AlSnO(BO3) in Pnma, at 600 K | DFT (r2SCAN) | median phonon MFP for thermal transport 23 nm | v_median of heat-carrying phonons 3.3 km s⁻¹ | median τ of heat-carrying phonons 7.2 ps
Heusler CeCu2In | DFT (r2SCAN) | ε2^inter(0.5 eV) 56 | ε2^inter(0.75 eV) 52 | ε2^inter(1 eV) 44 | ε2^inter(1.25 eV) 35 | ε2^inter(1.5 eV) 20 | ε2^inter(2 eV) 9.4
Li3NiFe3O8 in R-3m, rhombohedral | r²SCAN+U | average QTAIM atomic volume of Li 3.0 Å3 | average QTAIM atomic volume of Ni 6.6 Å3 | average QTAIM atomic volume of Fe 7.6 Å3 | average QTAIM atomic volume of O 13.0 Å3
Fr2KDyCl6 in Fm-3m, cubic | r²SCAN+rVV10 | average volume per atom 34 Å³ per atom
Y4Te2SeS4 in C2/m, holes | HSE06+SOC | Seebeck coefficient (1e+18 cm⁻³ doping, 600 K) 694 uV/K | Seebeck coefficient (1e+19 cm⁻³ doping, 600 K) 496 uV/K | Seebeck coefficient (1e+20 cm⁻³ doping, 600 K) 301 uV/K | Seebeck coefficient (1e+21 cm⁻³ doping, 600 K) 116 uV/K
In3Al4P4As3 in R3m, rhombohedral | DFT (r2SCAN) | calculated minimum direct energy gap 1.226 eV
Ca3PtIn3Ge2 in P-62m, hexagonal | DFT (r2SCAN) | worst-axis resistivity scaling figure of merit ρ0 × λ 33.5 ×10⁻¹⁶ Ω m²
anatase (TiO2), Mo_Ti center | hybrid DFT (HSE06) (remark: further charges may be stable) | ε(2+/1+) − Ev 2.79 eV | Ec − ε(2+/1+) 0.88 eV